Mg3Y3Cu2Ga (P31m), neutral Ga-on-Mg antisite, 27-atom cell | GGA-PBEsol | density of states within about 0.4 eV of the Fermi energy: 0.685 states/eV per atom